Computed values

crystal, symmetry, expt., functional, remark, highest mode slope [cm-1/GPa], highest mode Gruneisen parameter, least Gruneisen parameter of modes from 50 cm-1, bulk modulus [GPa]
Ba3CoSb2O9, P63/mmc, -, r2SCAN+U, -, 7.6, 1.16, 0.37, 114
hexagonal Laves phase Ru₂Y, -, -, r2SCAN meta-GGA, "In frozen waves, with the same functional and other k-points, the mode nearest to the one at 4i cm⁻¹ lies at 15, so that frequency is doubtful", 3.8, 2.70, -0.5, 176
Ti₅P₃, P6₃/mcm, -, r2SCAN meta-GGA, -, 4.8, 1.73, -1.0, 156
chalcopyrite copper gallium diselenide, -, bulk modulus = 71 GPa (chalcopyrite), r2SCAN meta-GGA, -, 5.3, 1.52, -1.0, 70